Calculated properties

According to r2SCAN with spin–orbit coupling, p-type conduction in calcium closo-dodecaborate in C2/c, No. 15 (remark: The holes are so heavy that they may hop rather than move in bands, which the calculation assumes) has an absolute Seebeck coefficient S(T = 300 K) at doping level N = 1e+18 cm⁻³ of 730 μV/K, an absolute Seebeck coefficient S(T = 300 K) at doping level N = 1e+19 cm⁻³ of 532 μV/K, an absolute Seebeck coefficient S(T = 300 K) at doping level N = 1e+20 cm⁻³ of 335 μV/K and an absolute Seebeck coefficient S(T = 300 K) at doping level N = 1e+21 cm⁻³ of 148 μV/K.

According to r2SCAN+rVV10, a (100)-oriented surface of La₂Ba₂Se₅ in Cmce, No. 64 (Ba termination above 2 Se) has a scalar surface stress ½ Tr f (positive if tensile) of 0.5 N/m.

At the r2SCAN+rVV10 level, PrK₂CsSb₂O₆ in P-3m1, No. 164 shows a heat of formation of -2.14 eV atom⁻¹.

According to DFT-HSE06, RbCuCoCl4 in P21/m has a computed smallest valence-to-conduction band separation at the same k-point of 3.34 eV.

At the DFT-r2SCAN level, Ca₂B₅ in C2/c, No. 15 shows a bare plasma frequency ω_pl of 2.02 eV, a root-mean-square Fermi velocity of 2.68 ×10⁵ m/s, an interconnect figure of merit ρλ of 35.3 ×10⁻¹⁶ Ω m², a plasma frequency along the direction where it is lowest of 1.60 eV, a ħω_p (max) of 2.30 eV and a ρλ product along the best axis of 29.2 ×10⁻¹⁶ Ω m².

According to r2SCAN+U, Cr4OF11 in P2 has an upper limit of the energy barrier to polarisation reversal of 57.7 meV per atom.

At the DFT-r2SCAN level, the 99Ru Mössbauer effect in Zn₂RuLa₅ in Pbam, No. 55 shows an isomer shift (IS) at the Ru site relative to Ru metal of 0.24 mm/s, a quadrupole coupling eQV_zz at the Ru site of 1.26 mm/s, a main component V_zz of the EFG tensor at Ru of 16.2 ×10²¹ V/m² and an asymmetry parameter η of the Ru EFG tensor of 0.53.

At the r2SCAN+rVV10 level, La₃SbP₂ in Immm, No. 71 shows an avg. Bader vol. (La) of 23.1 Å³, an avg. Bader vol. (Sb) of 41.6 Å³ and an avg. Bader vol. (P) of 34.5 Å³.

At the Boltzmann equation in r2SCAN+U, with Mg's mass set to 139 level, Mo₂MgO₄ in Fd-3m, No. 227 (temperature: 300, grain: 50, mass of: Mg, mass: 139.0) (remark: without scattering by spins) shows a r2SCAN+U phonon thermal conductivity in the b direction at 300 K from the Boltzmann transport equation with one element's atomic mass changed of 23.37 W/m·K, a lattice thermal conductivity along the c axis at 300 K (BTE, r2SCAN+U, one element's mass altered) of 23.37 W/m·K and a directionally averaged κ_L (300 K, 50 nm grains, r²SCAN+U phonon BTE, one element's mass modified) of 8.79 W/m·K.

At the r2SCAN with HSE06 band edges level, LaSn3 on Ge(110) (remark: this method failed its lab check) shows an n-type barrier height of 0.53 eV and a p-type barrier height of 0.12 eV.

At the DFT-r2SCAN level, Al₂InPdSc₄ in R-3m, No. 166 shows a bulk modulus K of 87 GPa.

According to DFT-r2SCAN, Y4AsSe3 in Cmmm has an absorption cross section per particle volume (C_abs/V) for a small sphere immersed in water, 400 to 700 nm of 29 μm²/μm³ and an absorption cross section per particle volume (C_abs/V) for a small sphere immersed in water, 700 to 1350 nm of 15 μm²/μm³.

According to DFT-PBEsol, BiCa₂NaO in P4/mmm, No. 123 has a computed energy gap of 0.55 eV.

According to optPBE-vdW, NbV in P4/nmm, No. 129 (remark: without LO-TO splitting) has a highest optical phonon frequency at Γ of 248 cm⁻¹.

According to DFT-HSE06, P substituting for N in Na3N in Pm-3m (1 in 8) (remark: doubtful: it includes the strain energy of another functional's geometry) has a substitutional energy of -1.75 eV.

According to ωB97X, ZnZrF6 in R-3 (-0.8% uniaxial strain along [0001]) has a computed min. direct gap of 14.18 eV.

At the DFT-r2SCAN level, Cr₂LuSi₂ in I4/mmm, No. 139 shows an imaginary dielectric function ε_2 (interband only) at 3 eV of 19 and an imaginary dielectric function ε_2 (interband only) at 5 eV of 7.4.

According to r2SCAN+rVV10, SiO₂-P₂O₅-B₂O₃ glass (molar ratio 81.7:9.5:8.9) (remark: a learned potential made the glass; the cells have voids; this method failed its lab check; its conductivities tend to be low) has a harmonic (Allen-Feldman) thermal conductivity at 600 K of 0.964 W/m·K.

At the DFT-PBEsol level, Ta₂TiWO₈ in Cm, No. 8 shows a heat of formation of -2.62 eV atom⁻¹.

According to DFT-r2SCAN, BiNb₅ in Cmmm, No. 65 has a bulk modulus K of 165 GPa.

According to r2SCAN+rVV10, C₁₃H₁₅CuN₃O₆S in P-1, No. 2 has an avg. Bader vol. (N) of 12.7 Å³, an avg. Bader vol. (H) of 4.7 Å³, an avg. Bader vol. (Cu) of 10.4 Å³, an avg. Bader vol. (C) of 9.2 Å³, an avg. Bader vol. (O) of 17.6 Å³ and an avg. Bader vol. (S) of 5.1 Å³.

At the r2SCAN+rVV10 level, C₁₄H₁₅BrO₄S in P-1, No. 2 shows an occupation n_2p per C atom of 2.8, a DOS-weighted average of E − E_VBM over occupied C 2p states of -5.07 eV, an occupation n_1s per H atom of 0.7, a DOS-weighted average of E − E_VBM over occupied H 1s states of -5.29 eV, an occupation n_2p per O atom of 4.5 and a DOS-weighted average of E − E_VBM over occupied O 2p states of -4.17 eV.

At the DFT-r2SCAN level, double perovskite IrYBa₂O₆ shows a net magnetic moment μ of 0.20 Bohr magnetons per atom.

According to DFT-r2SCAN, 1T-palladium diselenide (+2% uniaxial strain along [0001], other dimensions held) has an avg. NN distance r_NN of 2.528 Å, a minimum distance from Pd to its nearest neighbors of 2.528 Å and a longest Pd bond length in the first coordination shell of 2.528 Å.